Compound & Symmetry & Method & Result \\
\hline
NiAs-type RhBi & P63/mmc & PBE & unit cell volume (4 atoms) 86.39 Å³ \\
Rb$_2$SnBr$_4$Cl$_2$ & I4/mmm & PBEsol & unit cell volume (Z = 2) 573.0 Å³; volume per atom 31.84 Å³ \\
Na$_2$SrPbBr$_6$ & R3 & r2SCAN+SOC & volume of the unit cell (hexagonal axes) 1008 Å³; number of formula units Z 3 \\
Hf$_3$Rh$_4$Al & P4/mmm & r2SCAN & unit cell volume (Z = 1) 130.9 Å³; volume per atom 16.36 Å³ \\